Simulation summary

Task: estimate the DFT (r2SCAN) result for Mg4CoNi (F-43m).
Answer: heat of formation 0.02 eV atom⁻¹